DFT results

Compound, Space group, Method, Formation energy [eV per atom]
HfNb2H4, I41/a, r2SCAN, -0.33
ScW₄N₆, P-31m, r2SCAN, -0.81
AlB₂N₂P, P3m1, PBEsol, -0.69
Cs₄HgTe₂I₂, I4/mmm, r2SCAN+rVV10, -1.27
BaTeO3, P21/m, r2SCAN+rVV10, -2.15
CaPtBi, Pnma, r2SCAN+rVV10, -0.86
Ag₂TaVO₆, Pmc2₁, r2SCAN, -2.00
BaMgMnBi2, P4/nmm, r2SCAN, -0.65